When TbMn6Sn4Ge2 (P6/mmm) is calculated with GGA-PBE, the cell volume V (Z = 1) is 215.9 Å³.

When Ti2Mo3Al5 (C2/m) is calculated with r²SCAN, the cell volume V is 612.4 Å³ and the number of atoms in the cell is 40.

When SnHfBa2O6 (P4/mmm) is calculated with HSE, the cell volume V (Z = 1) is 142.8 Å³.

When Mg3SnSe4 (Cmmm) is calculated with TM, the cell volume V is 351.5 Å³ and the number of formula units Z is 2.

We ran GGA-PBE on MgZnO2 (P3m1) and found that its cell volume V is 49.11 Å³ and its number of atoms in the cell is 4.

We ran PET-OMat-S (machine-learned potential) on CaLi2SiSTe3 (Cm) and found that its cell volume V is 434.2 Å³, its number of atoms in the cell is 16 and its volume per atom is 27.14 Å³.

We ran GGA-PBEsol on Mg2HgZn2Te5 (I-4m2) and found that its cell volume V is 627.1 Å³, its number of atoms in the cell is 20 and its volume per atom is 31.36 Å³.

We ran GGA-PBEsol on AgRu4MoNb2 (P4/mmm) and found that its cell volume V is 120.2 Å³, its number of atoms in the cell is 8 and its volume per atom is 15.02 Å³.

When Pa3Eu4O12 (P1) is calculated with r²SCAN, the cell volume V is 294.3 Å³, the number of atoms in the cell is 19 and the volume per atom is 15.49 Å³.

When carborundum (P3m1) is calculated with GGA-PBE, the cell volume V is 65.83 Å³ and the number of formula units Z is 3.

When B2NP (C2/m) is calculated with rev-vdW-DF2, the cell volume V (Z = 4) is 195.1 Å³.

We ran r2SCAN+rVV10 on K2MnCr2Te6 (C2/m) and found that its cell volume V (22 atoms) is 679.8 Å³.